Simulation summary

rSCAN run on tetragonal In₂Ru in P4/mmm finished: unit cell volume = 63.38 Å³, number of atoms in the cell = 3
r2SCAN run on cubic mercurous oxide in Pn3̄m finished: conventional cell volume = 140.4 Å³, number of atoms in the cell = 6, volume per atom = 23.39 Å³
PBEsol run on rutile MgF2 in P42/mnm finished: volume of the conventional unit cell (Z = 2) = 65.88 Å³
revPBE run on Sr-åkermanite (distrontium magnesium disilicate) finished: cell volume = 350.9 Å³, number of formula units Z = 2, volume per atom = 14.62 Å³
PET-OMat-S (machine-learned potential) run on tetragonal NiMoTa₂ in P4/mmm finished: cell volume (Z = 1) = 62.97 Å³
PBEsol run on tetragonal Zn₄MgO₅ in I4̄m2 finished: unit cell volume = 236.0 Å³, number of formula units Z = 2, volume per atom = 11.80 Å³
MACE-MPA-0 (machine-learned potential) run on InAl3Sb4 in Amm2 finished: volume of the unit cell = 501.5 Å³, number of atoms in the cell = 16, volume per atom = 31.34 Å³
r2SCAN run on monoclinic Cu₅Si₂ in C2/m finished: unit-cell volume = 336.3 Å³, number of atoms in the cell = 28
r²SCAN+rVV10 run on monoclinic hafnium carbodiimide in P2/m finished: volume of the unit cell (Z = 1) = 102.3 Å³
GFN1-xTB (tight binding) run on hexagonal boron monoarsenide in P6̄m2 finished: unit-cell volume = 69.37 Å³, number of atoms in the cell = 4, volume per atom = 17.34 Å³
r²SCAN+U run on CaMnGaO4 in Pmc21 finished: volume of the unit cell (Z = 4) = 295.4 Å³
r2SCAN run on orthorhombic SnSi₁₁ in Pmm2 finished: conventional cell volume = 253.6 Å³, number of atoms in the cell = 12, volume per atom = 21.14 Å³
HSEsol run on tetragonal ZnSr₂O₂Cl₂ in I4/mmm finished: volume of the unit cell (14 atoms) = 244.4 Å³
SevenNet-l3i5 (machine-learned potential) run on cubic WMo₃O₈ in Pm3̄m finished: volume of the unit cell = 130.8 Å³, number of formula units Z = 1, volume per atom = 10.90 Å³
PBEsol+D3(BJ) run on hexagonal Al₃CuMg₃Ge₂ in P6̄2m finished: conventional cell volume (9 atoms) = 148.6 Å³
PBE run on hexagonal ReTiB₄ in P6₃mc finished: unit-cell volume = 108.5 Å³, number of atoms in the cell = 12